Within r²SCAN, Ra2Ba3AuSb3 (P63/mcm, #193) is found to have a magnetic moment of 0.00 μB per formula unit.
Within r²SCAN, MgMn4Ge3 (P4mm, #99) is found to have a total spin moment of 0.20 μB per formula unit.
Within GGA-PBEsol, NiAgCu2 (R-3m, #166) is found to have a net magnetic moment of 0.16 μB/formula unit.
Within r²SCAN+rVV10, Th3Bi2 (I4/mmm, #139) is found to have a net magnetic moment per f.u. of 0.00 μ_B.